compound; space group; theory; result
Zn4CrSe5; Cm; DFT (r2SCAN); "per-atom electron population of the occupied Zn(3d) states 10; zinc 3d band centre (filled states only, Fermi level at zero) -7.35 eV; per-atom electron population of the occupied Cr(3d) states 4.7; chromium 3d band centre (filled states only, Fermi level at zero) -1.69 eV; per-atom electron population of the occupied Se(4p) states 5.1; selenium 4p band centre (filled states only, Fermi level at zero) -3.44 eV"
La3Cu4In7; C2/m; DFT (r2SCAN); "per-atom electron population of the occupied La(5d) states 2.2; lanthanum 5d band centre (filled states only, Fermi level at zero) -2.09 eV; per-atom electron population of the occupied La(4f) states 0.1; lanthanum 4f band centre (filled states only, Fermi level at zero) -1.50 eV; per-atom electron population of the occupied Cu(3d) states 9.7; copper 3d band centre (filled states only, Fermi level at zero) -3.06 eV"
MnRh5Al4; P4/mmm; DFT (r2SCAN); "per-atom electron population of the occupied Mn(3d) states 5.5; manganese 3d band centre (filled states only, Fermi level at zero) -2.73 eV; per-atom electron population of the occupied Rh(4d) states 8.5; rhodium 4d band centre (filled states only, Fermi level at zero) -3.17 eV; per-atom electron population of the occupied Al(3p) states 2.1; aluminum 3p band centre (filled states only, Fermi level at zero) -4.51 eV"
ScPdCuSn; F-43m; DFT (r2SCAN); "per-atom electron population of the occupied Sn(5s) states 1.4; tin 5s band centre (filled states only, Fermi level at zero) -8.31 eV; per-atom electron population of the occupied Sn(5p) states 3.3; tin 5p band centre (filled states only, Fermi level at zero) -3.47 eV"
Rb2OsBr4Cl2; C2/m; r2SCAN+rVV10; "per-atom electron population of the occupied Cl(3p) states 5.4; occupied Cl 3p band center relative to the valence band maximum -3.51 eV"
Ca3Pd2Ga3Ge; P-62m; DFT (r2SCAN); "per-atom electron population of the occupied Ge(4s) states 1.4; germanium 4s band centre (filled states only, Fermi level at zero) -8.47 eV; per-atom electron population of the occupied Ge(4p) states 3.0; germanium 4p band centre (filled states only, Fermi level at zero) -3.30 eV"
La8RuIn3; P63mc; DFT (r2SCAN); "per-atom electron population of the occupied La(5d) states 2.2; lanthanum 5d band centre (filled states only, Fermi level at zero) -1.44 eV; per-atom electron population of the occupied La(4f) states 0.1; lanthanum 4f band centre (filled states only, Fermi level at zero) -1.18 eV; per-atom electron population of the occupied Ru(4d) states 7.3; ruthenium 4d band centre (filled states only, Fermi level at zero) -2.17 eV"
KCdScBr6; P-31c; r2SCAN+rVV10; "per-atom electron population of the occupied K(3p) states 6.0; occupied K 3p band center relative to the valence band maximum -11.73 eV; per-atom electron population of the occupied Cd(4d) states 10; occupied Cd 4d band center relative to the valence band maximum -6.84 eV; per-atom electron population of the occupied Sc(3d) states 1.5; per-atom electron population of the occupied Br(4p) states 5.5"